Computed values

| Compound | Symmetry | Method | Average distance from the Br site to its first coordination shell [angstrom] |
|---|---|---|---|
| CsRbLi₄Br₆ (cesium rubidium lithium bromide) | C2/m, no. 12 | r²SCAN | 2.688 |